## trigonal RhLaSeO6 [P312]
r²SCAN results
net magnetic moment: 0.00 μB/formula unit

## BaCaGe [Pnma]
r²SCAN results
net magnetic moment: 0.00 μB/formula unit

## TaReS3Se [P3m1]
PBEsol results
net magnetic moment: 0.12 μB/formula unit

## HfTa3C4 [R-3m]
r²SCAN results
net magnetic moment: 0.00 μB/formula unit

## orthorhombic AlGaSiO4 [Pna21]
r²SCAN results
net magnetic moment: 0.00 μB/formula unit

## tetragonal La4Sb2Te [I-42d]
r2SCAN+rVV10 results
net magnetic moment: 0.00 μB/formula unit

## Sr2LaIrO6 [R-3]
r²SCAN results
net magnetic moment: 2.0 μB/formula unit

## tetragonal FeMnW2 [P4/mmm]
r²SCAN results
net magnetic moment: 3.5 μB/formula unit

## monoclinic MnPS3 [C2/m]
PBE results
remark: in its own antiferromagnetic order
net magnetic moment: 0.00 μB/formula unit

## Co2AlSi [P4/mmm]
r²SCAN results
net magnetic moment: 1.2 μB/formula unit

## tetragonal Fe3B2 [P4/mbm]
r²SCAN results
net magnetic moment: 7.2 μB/formula unit

## hexagonal Ge2As2Te5 [P63mc]
rev-vdW-DF2 results
net magnetic moment: 0.00 μB/formula unit

## tetragonal Al4RhFe3 [P4/mmm]
r²SCAN results
net magnetic moment: 0.00 μB/formula unit

## monoclinic B3AsP2 [Cc]
r²SCAN results
net magnetic moment: 0.00 μB/formula unit

## orthorhombic Zn2Zr2Sc [Cmcm]
r²SCAN results
net magnetic moment: 0.00 μB/formula unit

## TaS2 [R-3m]
rev-vdW-DF2 results
net magnetic moment: 0.00 μB/formula unit

## trigonal Ga9Sb7Se9 [P3]
r2SCAN+D4 results
net magnetic moment: 0.00 μB/formula unit

## perovskite MnCaO3 [Pnma]
r2SCAN+rVV10 results
net magnetic moment: 0.00 μB/formula unit

## C16 NiZr2 [I4/mcm]
r2SCAN+D4 results
net magnetic moment: 0.00 μB/formula unit

## cubic Al12CuTb4 [Im-3m]
r²SCAN results
remark: 4f moments left out
net magnetic moment: 0.00 μB/formula unit

## tetragonal PdLi4H4 [I4/m]
r²SCAN results
net magnetic moment: 0.00 μB/formula unit

## orthorhombic AuRb [Cmcm]
HSE06+D3 results
net magnetic moment: 0.00 μB/formula unit

## triclinic Be8Zn3GeTe12 [P1]
r2SCANh results
net magnetic moment: 0.00 μB/formula unit

## orthorhombic VMgO3 [Cmcm]
PBEsol results
remark: other calculations of this phase find no net moment
net magnetic moment: 1.0 μB/formula unit

## Li4AgPu3S8 [R-3m]
r²SCAN results
net magnetic moment: 13.00 μB/formula unit

## rhombohedral AlSmO3
PBE results
remark: 4f moments left out
net magnetic moment: 0.00 μB/formula unit

## orthorhombic RhCo3FeCrSi2 [Pmm2]
r²SCAN results
net magnetic moment: 10.0 μB/formula unit

## orthorhombic Ti2O3 [Cmcm]
r2SCAN+U results
net magnetic moment: 0.00 μB/formula unit

## orthorhombic Cu2Li2O3 [Pnnm]
r²SCAN results
net magnetic moment: 0.00 μB/formula unit

## tetragonal Sn2Nb [I4/mcm]
r2SCAN+rVV10 results
net magnetic moment: 0.00 μB/formula unit

## Li2CuCl4 [C2/m]
r²SCAN results
net magnetic moment: 0.00 μB/formula unit

## rhombohedral Sn2CdAs2 [R-3m]
r2SCANh results
net magnetic moment: 0.00 μB/formula unit